tetragonal intermetallic Hf3TaFe4 (space group P4/mmm) by SevenNet-l3i5 (machine-learned potential) => volume of the unit cell 120.9 Å³, number of atoms in the cell 8, volume per atom 15.11 Å³
rhombohedral Ga7As3Sb4 (space group R3m) by GGA-PBEsol => volume of the unit cell (hexagonal axes, 42 atoms) 1092 Å³, volume per atom 26.00 Å³
trigonal PbGe4Si (space group P3m1) by GGA-PBEsol => volume of the unit cell (6 atoms) 149.8 Å³
BaMgTeSe (space group P63mc) by HSEsol => volume of the unit cell 283.2 Å³, number of formula units Z 2
monoclinic K4SiCN4 (space group C2/m) by HSE06 hybrid DFT => volume of the unit cell (Z = 2) 408.7 Å³, volume per atom 20.44 Å³
triclinic BaRuI6 (barium ruthenium iodide) (space group P-1) by r2SCAN meta-GGA => volume of the unit cell 2874 Å³, number of formula units Z 8
tetragonal intermetallic Hf2Ir2Sn (space group P4/mbm) by r2SCAN meta-GGA => volume of the unit cell (10 atoms) 186.9 Å³
trigonal SnHf2TeSe4 (space group P3m1) by r2SCAN+rVV10 => volume of the unit cell 223.0 Å³, number of atoms in the cell 8
Bi2Mg3O6 (space group C2/m) by r2SCAN meta-GGA => volume of the unit cell 387.6 Å³, number of formula units Z 2
triclinic C10H8Cl4N2Zn (space group P-1) by r2SCAN+rVV10 => volume of the unit cell (Z = 2) 635.0 Å³
triclinic Al18Zn7Mo9MgGe (space group P1) by r2SCAN meta-GGA => volume of the unit cell (Z = 1) 531.0 Å³
PtTe2 (space group P-3m1) by DFT-LDA => volume of the unit cell (Z = 1) 70.47 Å³, volume per atom 23.49 Å³
joséite-B (Bi4Te2S) by DFT-LDA => volume of the unit cell (hexagonal axes, Z = 3) 653.1 Å³
monoclinic ordered Cd0.75Zn0.25S0.5Te0.5 (space group Pm) by GGA-PBE => volume of the unit cell 234.4 Å³, number of atoms in the cell 8
monoclinic CeH2CP2O6 (space group C2/m) by r2SCAN+U => volume of the unit cell 568.3 Å³, number of atoms in the cell 48
monoclinic ErTmW2N6 (erbium thulium tungsten nitride) (space group C2/c) by r2SCAN meta-GGA => volume of the unit cell 592.4 Å³, number of atoms in the cell 40, volume per atom 14.81 Å³
tetragonal IrCoNiSi6 (iridium cobalt nickel silicide) (space group I4mm) by SevenNet-l3i5 (machine-learned potential) => volume of the unit cell (18 atoms) 249.1 Å³, volume per atom 13.84 Å³
cubic Rb3CrH6 (rubidium chromium hydride) (space group Fm-3m) by r2SCAN meta-GGA => volume of the unit cell 688.0 Å³, number of atoms in the cell 40, volume per atom 17.20 Å³
In3P2As (space group P3m1) by GGA-PBEsol => volume of the unit cell 157.7 Å³, number of atoms in the cell 6
rhombohedral CsK2Au3Sb2 (cesium potassium gold antimonide) (space group R-3m) by r2SCAN+rVV10 => volume of the unit cell (hexagonal axes) 746.2 Å³, number of formula units Z 3
tetragonal carbon dioxide (space group P4_32_12) by GGA-PBE => volume of the unit cell (Z = 4) 93.98 Å³
tetragonal perovskite lead titanate by GGA-PBE (remark: doubtful: it relaxed to a cell whose proportions differ from the given one's by over 8%) => volume of the unit cell 70.17 Å³, number of formula units Z 1, volume per atom 14.03 Å³
cubic intermetallic CuNb (space group Pm-3m) by WC => volume of the unit cell 29.60 Å³, number of formula units Z 1
rhombohedral TiTaC2 (titanium tantalum carbide) (space group R-3m) by revPBE => volume of the unit cell (hexagonal axes) 130.1 Å³, number of atoms in the cell 12